{"formula": "monoclinic MgZn₂SSe₂", "sg": "#8", "case": "Se-site As (site 3 of 4), substitution level 1/8", "xc": "r2SCAN+D4", "remark": "doubtful: the moment doesn't fit the electron count, so bands are partly filled on this k-mesh", "net spin moment of the cell [μB]": 0.777, "largest spin moment on one atom [μB]": 0.231}
{"formula": "Ba2VN3", "sg": "Cmcm", "case": "S substituting for N (6-fold site), 1 in 18", "xc": "GGA-PBEsol", "remark": "doubtful: the moment doesn't fit the electron count, so bands are partly filled on this k-mesh", "net spin moment of the cell [μB]": 0.662, "largest spin moment on one atom [μB]": 0.116}
{"formula": "orthorhombic Na₂NiVF₇", "sg": "#74", "case": "neutral Ni-site vacancy, 44-site supercell", "xc": "GGA-PBEsol", "remark": "not the ground state", "net spin moment of the cell [μB]": 12, "largest spin moment on one atom [μB]": 1.662}
{"formula": "orthorhombic Cs₂AuSb", "sg": "#63", "case": "neutral Sb-site vacancy, 32-site supercell", "xc": "LDA", "remark": "doubtful", "net spin moment of the cell [μB]": 0.000, "largest spin moment on one atom [μB]": 0.000}
{"formula": "orthorhombic KAgCO₃", "sg": "#73", "case": "O-site F (4-fold site), substitution level 1/12", "xc": "r2SCAN+D3(BJ)-ATM", "net spin moment of the cell [μB]": 1, "largest spin moment on one atom [μB]": 0.078}
{"formula": "rhombohedral Li₂PbGeCl₆", "sg": "#146", "case": "Li-site Ni (site 1 of 2), substitution level 1/6", "xc": "GGA-PBEsol", "net spin moment of the cell [μB]": 1, "largest spin moment on one atom [μB]": 0.922}
{"formula": "Ca3RhFeO6", "sg": "R-3c", "case": "neutral Fe-on-Rh antisite, 44-atom cell", "xc": "GGA-PBEsol", "net spin moment of the cell [μB]": 21, "largest spin moment on one atom [μB]": 3.760}
{"formula": "2H-BaNiO₃", "case": "O-site Br, doped with 8.33% bromine", "xc": "r²SCAN", "net spin moment of the cell [μB]": 1, "largest spin moment on one atom [μB]": 0.808}
{"formula": "Ta2W2O11", "sg": "R-3m", "case": "Hf substituting for Ta, 1 in 4", "xc": "LDA", "net spin moment of the cell [μB]": 1, "largest spin moment on one atom [μB]": 0.241}
{"formula": "orthorhombic Ta₂O₅", "sg": "#59", "case": "Ta-site Cr, doped with 12.5% chromium", "xc": "mTASK", "net spin moment of the cell [μB]": 1.011, "largest spin moment on one atom [μB]": 1.531}
{"formula": "monoclinic CaFeSbO₅", "sg": "#15", "case": "neutral Fe-site vacancy, 32-site supercell", "xc": "r2SCAN+rVV10", "net spin moment of the cell [μB]": 6, "largest spin moment on one atom [μB]": 3.796}
{"formula": "B-type Sc2O3", "sg": "C2/m", "case": "Fe substituting for Sc (site 3 of 3), 1 in 12", "xc": "TM", "net spin moment of the cell [μB]": 5, "largest spin moment on one atom [μB]": 3.986}
{"formula": "orthorhombic Mg₄Zn₃O₇", "sg": "#44", "case": "O-site N (site 4 of 7), doped with 14.3% nitrogen", "xc": "r2SCAN+D3(BJ)-ATM", "remark": "doubtful: the moment doesn't fit the electron count, so bands are partly filled on this k-mesh", "net spin moment of the cell [μB]": 0.852, "largest spin moment on one atom [μB]": 0.557}
{"formula": "monoclinic MgMnCo₃O₈", "sg": "#5", "case": "neutral Mn self-interstitial, 26-site supercell", "xc": "GGA-PBEsol", "net spin moment of the cell [μB]": 11, "largest spin moment on one atom [μB]": 3.540}
{"formula": "SrCaO2", "sg": "P4/mmm", "case": "P substituting for O (next to 2 Ca and 4 Sr), 1 in 16", "xc": "HSE06", "net spin moment of the cell [μB]": 1, "largest spin moment on one atom [μB]": 0.578}
{"formula": "monoclinic InAl₄As₃Sb₂", "sg": "#8", "case": "neutral In antisite on the As site (site 2 of 3), 30-site supercell", "xc": "GGA-PBEsol", "remark": "doubtful", "net spin moment of the cell [μB]": 0.495, "largest spin moment on one atom [μB]": 0.054}
{"formula": "Zn2Mo3O8", "sg": "P63mc", "case": "Mn substituting for Zn (6-fold site), 1 in 4", "xc": "r²SCAN", "net spin moment of the cell [μB]": 5, "largest spin moment on one atom [μB]": 4.262}
{"formula": "NaGaAs", "sg": "C2/m", "case": "neutral Ga-on-As antisite, 36-atom cell", "xc": "SCAN+rVV10", "remark": "doubtful", "net spin moment of the cell [μB]": 0.489, "largest spin moment on one atom [μB]": 0.058}
{"formula": "Ruddlesden-Popper Ba2ZrO4", "sg": "I4/mmm", "case": "Ta substituting for Ba, 1 in 10", "xc": "r²SCAN", "net spin moment of the cell [μB]": 3, "largest spin moment on one atom [μB]": 0.100}
{"formula": "In3Al4As7", "sg": "Cm", "case": "neutral As vacancy (site 5 of 7), 42-atom cell", "xc": "r²SCAN", "remark": "doubtful: the moment doesn't fit the electron count, so bands are partly filled on this k-mesh", "net spin moment of the cell [μB]": 0.875, "largest spin moment on one atom [μB]": 0.097}
{"formula": "tetragonal Cs₂TlVSe₄", "sg": "#121", "case": "Tl-site Cd, substitution level 1/4", "xc": "GGA-PBEsol", "net spin moment of the cell [μB]": 1, "largest spin moment on one atom [μB]": 0.473}
{"formula": "tetragonal HfSiC₂", "sg": "#115", "case": "C-site B, substitution level 1/16", "xc": "PBEsol+SOC", "remark": "doubtful: the moment doesn't fit the electron count, so bands are partly filled on this k-mesh", "net spin moment of the cell [μB]": 0.897, "largest spin moment on one atom [μB]": 0.247, "largest orbital moment on one atom, in size [μB]": 0.008}
{"formula": "trigonal KCrS₂O₈", "sg": "#147", "case": "S-site vanadium, substitution level 1/6", "xc": "r2SCAN+rVV10", "net spin moment of the cell [μB]": 8, "largest spin moment on one atom [μB]": 2.251}
{"formula": "monoclinic Zn₃Ta₂O₈", "sg": "#15", "case": "Zn-site Bi (site 1 of 2), substitution level 1/6", "xc": "r²SCAN", "net spin moment of the cell [μB]": 1, "largest spin moment on one atom [μB]": 0.168}
{"formula": "orthorhombic Sc₂S₂Se", "sg": "#71", "case": "Se-site P, substitution level 1/7", "xc": "GGA-PBEsol", "net spin moment of the cell [μB]": 1, "largest spin moment on one atom [μB]": 0.470}
{"formula": "hexagonal Bi₂Ge₃O₉", "sg": "#176", "case": "Bi-site Ti, substitution level 1/4", "xc": "LDA+U", "net spin moment of the cell [μB]": 0.998, "largest spin moment on one atom [μB]": 0.881}
{"formula": "monoclinic Ga₃Al₄As₇", "sg": "#8", "case": "neutral Al-site vacancy (site 1 of 4), 28-site supercell", "xc": "PBEsol+D3(BJ)", "net spin moment of the cell [μB]": 0.958, "largest spin moment on one atom [μB]": 0.108}
{"formula": "Na2CdMnCl6", "sg": "R3", "case": "neutral Na vacancy (site 1 of 2), 30-atom cell", "xc": "BLYP", "net spin moment of the cell [μB]": 14, "largest spin moment on one atom [μB]": 4.436}
{"formula": "monoclinic Ge₂S₃Se", "sg": "#8", "case": "Se-site As, substitution level 1/6", "xc": "PBEsol+D3(BJ)", "net spin moment of the cell [μB]": 1, "largest spin moment on one atom [μB]": 0.706}
{"formula": "Ca2Nb2O7", "sg": "Fd-3m", "case": "Si substituting for O (next to 4 Ca), 1 in 28", "xc": "GGA-PBEsol", "remark": "doubtful: the moment doesn't fit the electron count, so bands are partly filled on this k-mesh", "net spin moment of the cell [μB]": 2.223, "largest spin moment on one atom [μB]": 0.883}
{"formula": "epsilon-FeSi", "sg": "P213", "case": "Mo substituting for Si, 1 in 16", "xc": "LDA", "remark": "doubtful: the moment doesn't fit the electron count, so bands are partly filled on this k-mesh", "net spin moment of the cell [μB]": 4.708, "largest spin moment on one atom [μB]": 1.004}
{"formula": "monoclinic PdSnSe₄", "sg": "#12", "case": "Se-site N (next to 2 Pd and 1 Sn), substitution level 1/24", "xc": "r²SCAN", "net spin moment of the cell [μB]": 1, "largest spin moment on one atom [μB]": 0.745}